compound  symmetry  method  MLIP-predicted bulk modulus (Reuss average) at 300 K [GPa]  lab value
MgPd$_{6}$BBi  F$\bar{4}$3m, #216  a learned potential, Reuss's bound at 300 K, on a structure that the potential relaxed and DFT didn't  144.9  -
copper(I) sulfide  P4$_{3}$2$_{1}$2, #96  a learned potential, Reuss's bound at 300 K, on a structure that the potential relaxed and DFT didn't  88.2  -
ZrNb  P4/nmm  PET-OMAD, Reuss's bound at 300 K (on a structure that the potential relaxed and DFT didn't)  99  -
Pd$_{2}$In$_{3}$Pb  Pmma, #51  a learned potential, Reuss's bound at 300 K, on a structure that the potential relaxed and DFT didn't  76.8  -
PaOsSb  F$\bar{4}$3m, #216  PET-MAD, Reuss's bound at 300 K (on a structure that the potential relaxed and DFT didn't)  130  -
La$_{4}$Sn$_{3}$  I$\bar{4}$3d, #220  a learned potential, Reuss's bound at 300 K, on a structure that the potential relaxed and DFT didn't  53.2  -
rock-salt RbBr  Fm-3m  a learned potential, Reuss's bound at 300 K, on a structure that the potential relaxed and DFT didn't  14.3  bulk modulus 13 GPa (polycrystal, 298 K)
zinc silicon arsenide  P$\bar{4}$m2, #115  PET-OMAD, Reuss's bound at 300 K (on a structure that the potential relaxed and DFT didn't)  70  -